First-principles data

r2SCAN predicts that Ti3Pd3Ge2Si (P-62m) has a computed bandgap energy of 0.00 eV.
r2SCAN predicts that SrMg2Ag2Sn2 (R-3m) has a size of the Mg NMR quadrupolar coupling CQ of 1.71 MHz, a maximum magnesium nuclear quadrupole resonance (NQR) frequency of 0.513 MHz, an electric field gradient (EFG) Vzz at silver nuclei of 7.47 ×10²¹ V/m², an electric field gradient asymmetry η at the silver nucleus of 0.00, an electric field gradient (EFG) Vzz at tin nuclei of -1.34 ×10²¹ V/m² and an electric field gradient asymmetry η at the tin nucleus of 0.00.